We ran MS2 on AlBe4Pt (F-43m, #216) and found that its net magnetic moment is 0.00 μB/formula unit.